Crystal	Symmetry	Case	Method	Remark	Result
monoclinic Sc3Bi2Te	C2/m, #12	-	PET-OMat-S (machine-learned potential)	-	maximum zone-centre vibrational frequency of the computational cell 195.1 cm⁻¹
cubic La3Cu3Bi4	I-43d, #220	La_{Cu} center	r2SCAN+rVV10 with HSE06 band edges	further charges may be stable	number of unpaired electrons (q = +2) 0.00; number of unpaired electrons (q = +1) 1